Formula  Space group  System  Method  Remark  Result
Mg<sub>2</sub>Al<sub>2</sub>Se<sub>5</sub>  P-3m1, trigonal  hole carriers  HSE06+SOC  -  highest power factor over relaxation time (300 K) 5.6 ×10¹⁰ W/(m K² s); highest power factor over relaxation time (600 K) 17 ×10¹⁰ W/(m K² s); highest power factor over relaxation time (900 K) 30 ×10¹⁰ W/(m K² s)
YMgGa<sub>4</sub>  Immm, orthorhombic  -  r²SCAN  -  permittivity at 633 nm (ε1) -3.7; permittivity at 633 nm (ε2) 34
Sr<sub>2</sub>ScGaS<sub>5</sub>  Cmc2<sub>1</sub>, orthorhombic  Sc<sub>Ga</sub>, defect formation energy minimized over growth conditions  r2SCAN with HSE06 band edges  further charges may be stable  formation energy with Fermi level at valence band top (charge +2) 0.48 eV; formation energy with Fermi level at valence band top (charge 0) 0.51 eV
V4Si2C  Pbam  (120) surface  r²SCAN  -  surface energy 2.79 J/m2
Zr<sub>3</sub>TaC  Pm-3m, cubic  in the Ti<sub>3</sub>TaC lattice  SevenNet-l3i5 (machine-learned potential)  -  lowest optical phonon at the zone centre (negative if imaginary) 135.9 cm⁻¹
Ba<sub>3</sub>In<sub>2</sub>O<sub>6</sub>  I4/mmm, tetragonal  -  HSE06  -  least vertical distance from the electrons' band to the next, near its edge, in HSE06, up to 5 eV 1.52 eV
WNCl3  P-1  -  HSE06  -  calculated least direct gap 2.83 eV; calculated band gap with spin-orbit coupling 2.76 eV; calculated least direct gap with spin-orbit coupling 2.81 eV
Ni3TeO6-type ScSbMn<sub>2</sub>O<sub>6</sub>  -  -  PET-OMat-S (machine-learned potential)  not the ground state  lowest optical phonon at the zone centre (negative if imaginary) 139.0 cm⁻¹
CaBe2Te3  Cc  temperature: 300  HSE06  -  lattice thermal conductivity along c at 300 K by the Boltzmann equation in HSE06 2.96 W/(m K)
In3CuAl3Ge2  P-62m  -  r²SCAN  -  formation energy 0.09 eV/atom
Cs<sub>2</sub>Bi<sub>2</sub>NpS<sub>6</sub>  C2/m, monoclinic  -  r2SCAN+rVV10  -  sizes of spin moments (with spin-orbit coupling, Np) 2.80 μB
Ag<sub>3</sub>In<sub>2</sub>SbSe<sub>6</sub>  P-3m1, trigonal  -  r²SCAN  metallic, and in good metals electrons carry most of the heat  bulk over shear modulus 2.97; longitudinal sound speed 3.62 km/s; transverse sound speed 1.74 km/s; mean sound speed 1.96 km/s; Debye temperature 206 K; minimum lattice thermal conductivity 0.49 W/(m K)
MoSeS/HfSe<sub>2</sub> heterobilayer  -  -  r2SCAN+rVV10 with HSE06 band edges  this method failed a lab check: barrier for holes  hole barrier from the lower sheet into the upper 0.417 eV
Ti<sub>5</sub>Mo<sub>4</sub>In  P4/mmm, tetragonal  -  r²SCAN  -  field gradient Vzz (In) -7.60 ×10²¹ V/m²; field gradient's asymmetry (In) 0.00; quadrupole coupling size (In) 142 MHz; highest NQR line (In) 23.7 MHz
CaGa<sub>12</sub>O<sub>19</sub>  P6<sub>3</sub>mc, hexagonal  -  r²SCAN  -  magnetic moment 0.00 μB/atom
Cs<sub>2</sub>CdU<sub>3</sub>S<sub>8</sub>  R3m, rhombohedral  -  HSE06  -  calculated least direct gap 2.16 eV
KAg<sub>2</sub>InCl<sub>6</sub>  R-3, rhombohedral  -  PBEsol  -  shear modulus (Hill average) 6.68 GPa; Young's modulus (Hill average) 17.74 GPa; elastic constant C11 38.03 GPa; elastic constant C12 20.76 GPa; elastic constant C13 9.05 GPa
Y<sub>3</sub>BiO<sub>6</sub>  Ibca, orthorhombic  -  r2SCAN+rVV10  -  volume 15.4 Å³/atom
2H-AlN  -  Va<sub>Al</sub>-H<sub>i</sub> pair  HSE06  v_Al can rearrange into a lower defect  binding energy (positive if they attract) (Fermi level at the valence band's top) 1.53 eV; binding energy (positive if they attract) (Fermi level at mid-gap) 4.55 eV; binding energy (positive if they attract) (Fermi level at the conduction band's bottom) -0.13 eV; binding energy (positive if they attract) (between neutral defects) 5.58 eV
Mg<sub>2</sub>AgBi  P4/mmm, tetragonal  -  r²SCAN  -  states at the Fermi level per eV per atom of its element (Ag 4d) 0.035; states at the Fermi level per eV per atom of its element (Bi 6s) 0.029; states at the Fermi level per eV per atom of its element (Bi 6p) 0.26
Bi3O3S  R-3  holes  r2SCAN+SOC  The undoped crystal's own electrons and holes change the coefficient by 10 μV/K or more up to 10²¹ per cm³ at 300 K, up to 10²¹ at 600 K and up to 10²¹ at 900 K, and the second set's often at heavier doping and lower temperature too. Those values hang on the overlap, and on giving electrons and holes the same relaxation time. r2SCAN can close a real gap. HSE06 gives these bands no gap  Seebeck coefficient at 900 K (doping 1e+18 per cm³) 6 μV/K; Seebeck coefficient at 900 K (doping 1e+19 per cm³) 6 μV/K; Seebeck coefficient at 900 K (doping 1e+20 per cm³) 7 μV/K; Seebeck coefficient at 900 K (doping 1e+21 per cm³) 9 μV/K
V<sub>5</sub>Mn<sub>4</sub>Pd  P4/mmm, tetragonal  -  r²SCAN  -  electrons per atom (filled shells, V 3d) 3.9; band centre from the Fermi level (filled shells, V 3d) -1.94 eV; electrons per atom (filled shells, Mn 3d) 5.8; band centre from the Fermi level (filled shells, Mn 3d) -2.53 eV; electrons per atom (filled shells, Pd 4d) 9.3; band centre from the Fermi level (filled shells, Pd 4d) -3.87 eV
La<sub>2</sub>NiPt<sub>4</sub>Ga<sub>3</sub>  P-4m2, tetragonal  -  r²SCAN  -  elastic constant (C11) 168 GPa; elastic constant (C12) 112 GPa; elastic constant (C13) 122 GPa; elastic constant (C33) 174 GPa; elastic constant (C44) 39.6 GPa
KNbTe<sub>2</sub>  P31m, trigonal  -  r2SCAN+rVV10  -  formation energy -0.77 eV/atom
C15H6F3NO6S  P-1  -  r2SCAN+rVV10  -  quadrupole coupling size (S) 12.3 MHz; highest NQR line (S) 6.40 MHz
C<sub>4</sub>H<sub>6</sub>I<sub>2</sub>N<sub>2</sub>Zn  Cmcm, orthorhombic  -  LDA  -  electron effective mass 0.92 m_e
Zr5Sn3P  P63/mcm  (10-10) surface, ending in Sn over Zr  r²SCAN  -  work function 4.32 eV
wurtzite GaN  P6<sub>3</sub>mc, hexagonal  Ca<sub>Ga</sub>-Mg<sub>Ga</sub> pair  HSE06  -  net spin moment (charge 0) 2 μB; net spin moment (charge -1) 1 μB; net spin moment (charge -2) 0 μB
HgZn3S3Te  P3m1  -  PET-MAD-S 1.6 (machine-learned potential)  -  volume 23.3 Å³/atom
TlCeCoS3  P21/m  -  r2SCAN+rVV10  -  calculated band gap 0.00 eV
NaMoO<sub>3</sub>F  P2<sub>1</sub>/m, monoclinic  -  r2SCAN shifted to the HSE06 gap  -  onset of direct absorption at 1 per μm 4.84 eV; calculated onset above band gap 0.05 eV; onset of direct absorption at 10 per μm 4.92 eV; direct absorption at 589 nm 0.00 per μm; efficiency of an ideal solar cell 0.5 μm thick by direct absorption 0.0 %
Hf2NiRuSb2  I-42d  -  r²SCAN  -  shear modulus 76.4 GPa; Young's modulus 196 GPa; Poisson ratio 0.28; density 10.7 g/cm³; hydrostatic bulk modulus 148 GPa; universal anisotropy index 0.00